First-principles data

Crystal, Method, Remark, Result
CdS (11-20) (P63mc) with a Nb2O5 (111) (C2/c) overlayer, r2SCAN+rVV10, -, W_sep 0.52 J m⁻²; minimum distance across the interface d_min 2.24 Å; interface dipole 0.31 eV
Sr3Ti2O7 (001) (I4/mmm) with a TiO2 (112) (I41/amd) overlayer, r2SCAN+rVV10, -, W_sep 0.85 J m⁻²; minimum distance across the interface d_min 2.42 Å; interface dipole 1.83 eV
C2/m Ga2O3(100) on F-43m AlAs(110), r2SCAN+rVV10, -, W_sep 0.674 J m⁻²; minimum distance across the interface d_min 1.85 Å; interface dipole -0.571 eV
Fm-3m YP(100) on P4mm PbTiO3(100), r2SCAN+rVV10, this method failed a lab check: work of separation, W_sep 1.93 J m⁻²
Pa (110) (I4/mmm) with a CaAg (010) (Cmcm) overlayer, r2SCAN+rVV10, -, W_sep 1.47 J m⁻²; minimum distance across the interface d_min 3.18 Å; Φ(CaAg) − Φ(Pa) -1.02 eV
Lu2WO6 (100) (P2/c) with a MgGeN2 (010) (Pna21) overlayer, r2SCAN+rVV10, -, W_sep 1.47 J m⁻²; minimum distance across the interface d_min 2.04 Å; interface dipole 0.925 eV
Pm-3m NiAl(110) on Pm-3m PdCu3(110), r2SCAN+rVV10, -, W_sep 3.37 J m⁻²; minimum distance across the interface d_min 2.41 Å; Φ(NiAl) − Φ(PdCu3) 0.523 eV
MgAl2C2 (0001) (P-3m1) with a RbTmS2 (0001) (R-3m) overlayer, r2SCAN+rVV10, -, W_sep 0.128 J m⁻²; minimum distance across the interface d_min 4.43 Å; interface dipole -0.513 eV
SrBr2 (100) (P4/n) with a SrH2 (100) (Pnma) overlayer, r2SCAN+rVV10, -, W_sep 0.74 J m⁻²; minimum distance across the interface d_min 2.34 Å; interface dipole 0.65 eV
I41/amd WB(001) on P42/nmc HfO2(001), r2SCAN+rVV10, this method failed a lab check: work of separation, W_sep 2.10 J m⁻²
Bi2O3 (010) (bismite structure) covered by Fe (110), r2SCAN+rVV10, this method failed a lab check: a work of adhesion's change between two substrates, W_sep 1.31 J m⁻²; work of adhesion (capped at twice the metal surface energy) 1.31 J m⁻²; Young–Dupré contact angle 123 degrees
LaScO3 (100) (orthorhombic perovskite structure) covered by AgMg (110), r2SCAN+rVV10, this method failed a lab check: a work of adhesion's change between two substrates, W_sep 1.18 J m⁻²; work of adhesion (capped at twice the metal surface energy) 1.18 J m⁻²; Young–Dupré contact angle 85 degrees